Computed values

InScRb2Br6 (R-3, rhombohedral)
functional: r2SCAN+rVV10
field gradient Vzz (Br): 13.3 ×10²¹ V/m²
field gradient's asymmetry (Br): 0.10
quadrupole coupling size (Br): 99.4 MHz
highest NQR line (Br): 49.8 MHz

MgRbAsCl6 (P312, trigonal)
functional: r2SCAN+rVV10
electron density of states mass: 2.9 m_e
effective density of conduction states at 300 K: 1.2e+20 per cm³
distance to the next conduction band: 0.23 eV
hole mass: 23 m_e
hole density of states mass: 26 m_e
effective density of valence states at 300 K: 3.4e+21 per cm³

In2TiY2 (Immm, orthorhombic)
functional: HSEsol
computed band gap: 0.00 eV

barium digermanate (BaGe2O5) (Cmce, orthorhombic), substitutional cobalt on the germanium site (Co_Ge), 8f site at (0, 0.17, 0.82), most favorable growth conditions for the defect
functional: r2SCAN with HSE06 band edges
formation energy with Fermi level in mid gap: 0.87 eV

Sn2HfGeN4 (Cm), +3% uniaxial strain along [010], other dimensions held
functional: PBEsol
computed band gap: 1.25 eV

PbCs2BrI3 (Immm, orthorhombic), under biaxial strain of +0.8% in the (001) plane
functional: r²SCAN
mean electronic relative permittivity: 3.689
long-wavelength refractive index (mean over directions): 1.921

silicon-III, pressurized to 2 GPa
functional: PBEsol
bulk modulus: 100 GPa
measured: Si (Si-III (bc8), Ia-3): bulk modulus 117 GPa (pressure derivative fixed at 5, compression)

half-Heusler TiPtGe (F-43m), +2.4% biaxial strain in the (110) plane
functional: HSE06
computed band gap: 1.38 eV

Be2(BO3)(OH)·H2O (P1, triclinic)
functional: r2SCAN+rVV10
exfoliation energy without relaxing the layer: 185.5 meV/Å²
layer spacing in the crystal: 5.24 Å
shortest contact between layers: 1.57 Å

Mg5Ag4Au (P4/mmm)
functional: r²SCAN
reflectance (450 nm): 84 %
reflectance (550 nm): 79 %
reflectance (633 nm): 74 %
reflectance (650 nm): 72 %

In2AuBaSi (I4mm, tetragonal)
functional: r²SCAN
resistivity times mean free path along worst axis: 43.0 ×10⁻¹⁶ Ω m²

YGaN2 (P3m1), (11-20) surface, 7.0 Å film
functional: HSE06
computed smallest direct gap: 2.472 eV